First-principles data

Compound & Space group & Functional & Remark & Result \\
\hline
monoclinic CdCu$_{2}$SiTeS$_{3}$ & Cm & r2SCAN with spin–orbit coupling & The undoped crystal's own electrons and holes change the coefficient by 10 μV/K or more up to 10¹⁸ per cm³ at 900 K, and the second set's often at heavier doping and lower temperature too. Those values hang on the gap, and on giving electrons and holes the same relaxation time. r2SCAN usually makes a gap too narrow. HSE06 gives these bands a gap of 1.70 eV & ratio of electrical conductivity to relaxation time at 600 K without doping 0.00035 ×10¹⁸ per Ω m s; ratio of electrical conductivity to relaxation time at 900 K without doping 0.017 ×10¹⁸ per Ω m s \\
rhombohedral Ca$_{2}$AsI & R-3m & r2SCAN with spin–orbit coupling & - & ratio of electrical conductivity to relaxation time at 900 K without doping 0.00023 ×10¹⁸ per Ω m s \\